DFT results

Calculations on Hg₅TeS₄ (I4̄) with r²SCAN+rVV10 yield a volume of the conventional unit cell of 543.8 Å³ and a number of formula units Z of 2.